DFT results

We ran r2SCAN meta-GGA on Sr2PdPt4Al3 (space group P-4m2) and found that its energy above the ground-state hull is 96 meV per atom, its cohesion energy is 5.06 eV/atom, its density of states at the Fermi level is 0.47 per eV per atom, its unenhanced Sommerfeld coefficient γ is 11.1 mJ/(mol K²), its crystal density is 9.72 g/cm³ and its energy of formation including the spin-orbit interaction is -0.916 eV/atom.
We ran r2SCAN meta-GGA on CrMnNbW (space group F-43m, cubic) and found that its energy above the ground-state hull is 152 meV per atom, its cohesion energy is 5.16 eV/atom, its density of states at the Fermi level is 0.36 per eV per atom, its unenhanced Sommerfeld coefficient γ is 3.40 mJ/(mol K²), its crystal density is 11.47 g/cm³ and its energy of formation including the spin-orbit interaction is 0.119 eV/atom.
We ran r2SCAN meta-GGA on CuPdSr (space group Imma, orthorhombic) and found that its energy above the ground-state hull is 45 meV per atom, its cohesion energy is 3.62 eV/atom, its density of states at the Fermi level is 0.25 per eV per atom, its unenhanced Sommerfeld coefficient γ is 1.80 mJ/(mol K²) and its crystal density is 7.35 g/cm³.
We ran r²SCAN+U on CaLa3Fe4O12 (space group Pm) and found that its energy above the ground-state hull is 10 meV per atom, its density of states at the Fermi level is 0.13 per eV per atom, its unenhanced Sommerfeld coefficient γ is 6.2 mJ/(mol K²) and its crystal density is 6.10 g/cm³.
We ran r²SCAN+rVV10 on NiRhSr6 (space group C2/m, monoclinic) and found that its energy above the ground-state hull is 75 meV per atom, its cohesion energy is 2.84 eV/atom, its density of states at the Fermi level is 0.55 per eV per atom, its unenhanced Sommerfeld coefficient γ is 10.40 mJ/(mol K²) and its crystal density is 3.51 g/cm³.
We ran r2SCAN meta-GGA on Al3CoCu2Hf2Zr (space group Amm2, orthorhombic) and found that its energy above the ground-state hull is 2 meV per atom, its cohesion energy is 5.12 eV/atom, its density of states at the Fermi level is 0.63 per eV per atom, its unenhanced Sommerfeld coefficient γ is 13.32 mJ/(mol K²), its crystal density is 8.28 g/cm³ and its energy of formation including the spin-orbit interaction is -0.491 eV/atom.
When germanium triphosphide (GeP3) (space group R-3m, rhombohedral) is calculated with r²SCAN+rVV10, the energy above the ground-state hull is 16 meV per atom, the cohesion energy is 3.67 eV/atom, the density of states at the Fermi level is 0.20 per eV per atom, the unenhanced Sommerfeld coefficient γ is 1.88 mJ/(mol K²) and the crystal density is 3.86 g/cm³.
When B2C2Sc (space group Pbam, orthorhombic) is calculated with r2SCAN meta-GGA, the energy above the ground-state hull is 4 meV per atom, the cohesion energy is 6.87 eV/atom, the density of states at the Fermi level is 0.18 per eV per atom, the unenhanced Sommerfeld coefficient γ is 2.15 mJ/(mol K²) and the crystal density is 3.26 g/cm³. Experimentally, it has a density of 3.35 g/cm³ (from unit cell).
We ran r²SCAN+rVV10 on GaTe4V2 (space group C2/m, monoclinic) and found that its energy above the ground-state hull is 105 meV per atom, its cohesion energy is 3.70 eV/atom, its density of states at the Fermi level is 0.34 per eV per atom, its unenhanced Sommerfeld coefficient γ is 5.60 mJ/(mol K²), its crystal density is 6.31 g/cm³ and its energy of formation including the spin-orbit interaction is -0.425 eV/atom.
When Rh3Zr5 (space group P63/mcm, hexagonal) is calculated with r2SCAN meta-GGA, the energy above the ground-state hull is 19 meV per atom, the cohesion energy is 6.24 eV/atom, the density of states at the Fermi level is 0.84 per eV per atom, the unenhanced Sommerfeld coefficient γ is 15.92 mJ/(mol K²) and the crystal density is 8.26 g/cm³.
We ran r²SCAN+rVV10 on Ba5Se4Br (space group Immm) and found that its energy above the ground-state hull is 9 meV per atom, its cohesion energy is 4.65 eV/atom, its density of states at the Fermi level is 0.26 per eV per atom, its unenhanced Sommerfeld coefficient γ is 6.1 mJ/(mol K²) and its crystal density is 5.03 g/cm³.
We ran r2SCAN meta-GGA on CoSc2Zr (space group Imm2, orthorhombic) and found that its energy above the ground-state hull is 62 meV per atom, its cohesion energy is 4.73 eV/atom, its density of states at the Fermi level is 0.75 per eV per atom, its unenhanced Sommerfeld coefficient γ is 7.04 mJ/(mol K²) and its crystal density is 5.03 g/cm³.